Simulation summary

Task: estimate the PBE result for tetragonal CuBeS2 [No. 122].
Answer: ρ_calc 3.53 g/cm³, formation energy ΔEcp relative to the most competing phases 75 meV/atom, energy of cohesion 3.90 eV atom⁻¹ and DOS(EF) 0.88 per eV per atom

Q: What does r2SCAN+rVV10 give for orthorhombic Mn2TlAsTe [No. 40]?
A: The ρ_calc is 6.39 g/cm³, the energy of cohesion is 3.10 eV atom⁻¹ and the DOS(EF) is 0.334 per eV per atom.

Task: estimate the HSE06 result for SrPbS2 [P4/mmm].
Answer: calculated band-gap energy 1.39 eV

Q: What does PBE give for half-Heusler TiPtSn [F-43m]?
A: The ΔHf is -0.82 eV atom⁻¹.

Q: What does anisotropic Eliashberg theory in PBEsol give for cubic Nb2MoOs [No. 225]?
A: The anisotropic Eliashberg Tc is 0.0 K.

Task: estimate the revPBE result for trigonal TiNbC [No. 156].
Answer: DOS within ~0.2 eV of EF 1.037 states/eV per atom and average Fermi velocity 2.464 10⁵ m/s

Q: What does r2SCAN+rVV10 give for tetragonal Sr2CdGe3N6 [No. 122] (non-spin-polarized)?
A: The ρ_calc is 5.90 g/cm³ and the energy of cohesion is 4.39 eV atom⁻¹.

Q: What does PBE+D3(BJ) give for a nanosheet of monoclinic HfTaSe4 [No. 12] (3L)?
A: The energy of cleavage is 0.56 J/m2.

Q: What does an independent-particle absorption spectrum (r2SCAN, shifted to HSE06's gap) give for trigonal LaAgCdP2 [No. 156] (gap: HSE06, wavelength: 589, thickness: 500)?
A: The calculated absorption onset offset E_onset − Eg is 0.44 eV, the difference in optical absorption threshold between polarizations is 0.19 eV, the abs. coeff. (589 nm) is 18.21 per μm, the photovoltaic efficiency limit for an absorber thickness of 500 nm is 20.5 %, the n(589 nm) is 5.19 and the 589 nm birefringence is 0.351.

Task: estimate the r2SCAN+rVV10 result for scheelite-type SrCrO4.
Answer: magnetization M 0.00 Bohr magnetons per atom

Task: estimate the PBEsol result for fcc Ag (-1.5% (001) biaxial strain).
Answer: ρph(300 K) in the ab plane 1.596 μΩ-cm, phonon-induced electrical resistivity in the c direction at 300 K 1.606 μΩ-cm, λ 0.119 and 300 K electron mean free path 53.73 nm
Experimentally, unstrained Ag (Fm-3m) has a resistivity of 1.6 μΩ cm (bulk) and an electron–phonon coupling constant of 0.13 (recommended thermodynamic lambda). Experimentally, unstrained Ag (fcc, Fm-3m) has a resistivity of 1.62 μΩ cm (293 K).

Q: What does HSE06 give for orthorhombic InOBr [No. 59]?
A: The calculated band-gap energy is 3.26 eV.